Simulation summary

3R-tungsten(IV) selenide (space group #160), F substitutional on Se (F_Se), 3a (0, 0, 0.25) by r2SCAN+rVV10 with HSE06 band edges → zero-phonon energy for hole capture at a centre of charge 0 0.84 eV, E_rel (h⁺ capture at q = 0) 0.43 eV, average phonon energy ⟨ħω⟩ for hole trapping at a defect of charge 0 20 meV, lower limit of the Huang-Rhys parameter for hole capture at q = 0 21.9, classical barrier for nonradiative hole capture in charge state 0 0.10 eV, emission peak energy for radiative hole capture in charge state 0 0.41 eV